First-principles data

Compound & Space group & Theory & Result \\
\hline
Mg3Sb2 & P-3m1 & PET-OMATPES (a learned potential that was trained on r²SCAN), at its own relaxed structure and not DFT's & volume of the unit cell (Z = 1) 131.1 Å³ \\
scandium digermanide & Cmcm & DFT-r2SCAN & volume of the unit cell 220.9 Å³; number of formula units Z 4; volume per atom 18.41 Å³ \\
zinc-blende gallium monoarsenide & - & PET-OMAD-S (machine-learned potential) & volume of the unit cell (Z = 4) 181.7 Å³ \\
CuAgBr2 & P-4m2 & DFT-PBE & volume of the unit cell (4 atoms) 108.4 Å³; volume per atom 27.11 Å³ \\
C$_{2}$HfSi & P3m1 & DFT-PBE & volume of the unit cell (8 atoms) 106.9 Å³; volume per atom 13.36 Å³ \\
MgSe$_{2}$Zn & I-42d & DFT-HSE06 & volume of the unit cell 394.7 Å³; number of formula units Z 4; volume per atom 24.67 Å³ \\
Ag$_{2}$S$_{2}$SnTe$_{2}$Zn & Fmm2 & DFT-PBEsol & volume of the unit cell (Z = 4) 844.8 Å³ \\
MgAuInSe2 & P21/m & r²SCAN+rVV10 & volume of the unit cell 1835 Å³; number of formula units Z 16 \\
Mg$_{2}$STe & Pm & vdW-DF-cx & volume of the unit cell 340.0 Å³; number of formula units Z 3 \\
Hf$_{2}$PbS$_{6}$W$_{2}$ & P4/mmm & DFT-PBEsol & volume of the unit cell (Z = 1) 211.1 Å³ \\
Fr2TeCl6 & Fm-3m & DFT-PBEsol & volume of the unit cell 1173 Å³; number of atoms in the cell 36 \\
Bi$_{2}$O$_{6}$S & C2/c & DFT-HSE06 & volume of the unit cell (Z = 4) 477.9 Å³ \\
In$_{2}$N$_{4}$ScY & R3m & MACE-MPA-0 (machine-learned potential) & volume of the unit cell (hexagonal axes) 316.3 Å³; number of formula units Z 3 \\
Cs2Mn7Sb4Te2 & Cmm2 & r²SCAN+rVV10 & volume of the unit cell (Z = 2) 879.0 Å³ \\
Ti2O3F2 & Cmmm & r²SCAN+rVV10 & volume of the unit cell 177.0 Å³; number of formula units Z 2 \\
O$_{4}$TlV$_{2}$ & Pnma & PBE+U & volume of the unit cell (28 atoms) 397.9 Å³ \\